[r²SCAN+rVV10] GeSb4Se7 (space group P-3m1): formation enthalpy = -0.26 eV atom⁻¹
[MS0] HfZrV2Ge2 (space group I4mm) (remark: doubtful: it includes the strain energy of another functional's geometry): formation enthalpy = -0.73 eV atom⁻¹
[r²SCAN+rVV10] C12H7NO3 (space group P-1): formation enthalpy = -0.09 eV atom⁻¹
[r²SCAN+U] InCuCsP6O18 (space group P-1): formation enthalpy = -2.31 eV atom⁻¹
[r²SCAN] CsSnGaCl6 (space group P312): formation enthalpy = -1.46 eV atom⁻¹
[HSE] Cs2Cu2SnTe4 (space group C222): formation enthalpy = -0.61 eV atom⁻¹
[r²SCAN] In2Ba5Sb6 (space group Pbam): formation enthalpy = -1.06 eV atom⁻¹
[MACE-MPA-0 (machine-learned potential)] Al4Re3MnY2C2 (space group Fmmm): formation enthalpy = -0.35 eV atom⁻¹